Within r2SCAN, TiCoSn (space group Pnma) is found to have a mean Bader basin volume (Ti) of 11.5 Å³, a mean Bader basin volume (Co) of 15.0 Å³ and a mean Bader basin volume (Sn) of 23.3 Å³.

ScTi2Co2 (space group I4/mmm) was studied in r2SCAN, where its mean Bader basin volume (Sc) equals 12.2 Å³, its mean Bader basin volume (Ti) equals 11.6 Å³ and its mean Bader basin volume (Co) equals 21.8 Å³.

Hf3Rh4Ge2Si2 (space group Immm) was studied in r2SCAN, where its mean Bader basin volume (Hf) equals 13.6 Å³, its mean Bader basin volume (Rh) equals 17.7 Å³, its mean Bader basin volume (Ge) equals 18.9 Å³ and its mean Bader basin volume (Si) equals 11.9 Å³.

Within r2SCAN+rVV10, La$_{2}$Al$_{2}$I (space group P6$_{3}$/mmc) is found to have a mean Bader basin volume (La) of 26.5 Å³, a mean Bader basin volume (Al) of 25.4 Å³ and a mean Bader basin volume (I) of 43.0 Å³.

ZnGaAlTe$_{4}$ (space group I-4) was studied in r2SCAN+rVV10, where its mean Bader basin volume (Zn) equals 17.1 Å³, its mean Bader basin volume (Ga) equals 17.9 Å³, its mean Bader basin volume (Al) equals 8.6 Å³ and its mean Bader basin volume (Te) equals 42.0 Å³.

KH$_{3}$Se$_{2}$O$_{8}$ (space group P2$_{1}$/c) was studied in r2SCAN, where its mean Bader basin volume (K) equals 19.9 Å³, its mean Bader basin volume (H) equals 1.4 Å³, its mean Bader basin volume (Se) equals 8.5 Å³ and its mean Bader basin volume (O) equals 18.0 Å³.

SrSc$_{2}$In$_{3}$ (space group P4/mmm) was studied in r2SCAN, where its mean Bader basin volume (Sr) equals 21.0 Å³, its mean Bader basin volume (Sc) equals 13.7 Å³ and its mean Bader basin volume (In) equals 34.9 Å³.

Within r2SCAN, Ti$_{3}$Ga$_{2}$Al (space group C2/c) is found to have a mean Bader basin volume (Ti) of 12.3 Å³, a mean Bader basin volume (Ga) of 20.1 Å³ and a mean Bader basin volume (Al) of 17.9 Å³.

Ca$_{4}$AuAl (space group P2$_{1}$/m) was studied in r2SCAN, where its mean Bader basin volume (Ca) equals 17.7 Å³, its mean Bader basin volume (Au) equals 50.3 Å³ and its mean Bader basin volume (Al) equals 59.3 Å³.

SrFePdAl5 (space group Imm2) was studied in r2SCAN, where its mean Bader basin volume (Sr) equals 19.1 Å³, its mean Bader basin volume (Fe) equals 29.4 Å³, its mean Bader basin volume (Pd) equals 33.9 Å³ and its mean Bader basin volume (Al) equals 13.3 Å³.

Cd$_{2}$Sn$_{2}$Sb$_{3}$As (space group C2) was studied in r2SCAN+rVV10, where its mean Bader basin volume (Cd) equals 25.7 Å³, its mean Bader basin volume (Sn) equals 29.3 Å³, its mean Bader basin volume (Sb) equals 39.6 Å³ and its mean Bader basin volume (As) equals 32.6 Å³.

Within r2SCAN, La$_{2}$HfZrPt$_{2}$ (space group Ibam) is found to have a mean Bader basin volume (La) of 26.3 Å³, a mean Bader basin volume (Hf) of 15.6 Å³, a mean Bader basin volume (Zr) of 15.6 Å³ and a mean Bader basin volume (Pt) of 35.1 Å³.

Within r2SCAN+rVV10, TlCuSe (space group P4/nmm) is found to have a mean Bader basin volume (Tl) of 29.2 Å³, a mean Bader basin volume (Cu) of 13.1 Å³ and a mean Bader basin volume (Se) of 24.7 Å³.

Within r2SCAN, Pd8TeSe2 (space group C2/m) is found to have a mean Bader basin volume (Pd) of 16.3 Å³, a mean Bader basin volume (Te) of 18.8 Å³ and a mean Bader basin volume (Se) of 16.2 Å³.

MoMnFe$_{4}$ (space group F-43m) was studied in r2SCAN, where its mean Bader basin volume (Mo) equals 16.2 Å³, its mean Bader basin volume (Mn) equals 12.1 Å³ and its mean Bader basin volume (Fe) equals 12.1 Å³.

TlH$_{2}$Br$_{3}$ (space group C2/c) was studied in r2SCAN+rVV10, where its mean Bader basin volume (Tl) equals 32.8 Å³, its mean Bader basin volume (H) equals 4.0 Å³ and its mean Bader basin volume (Br) equals 35.0 Å³.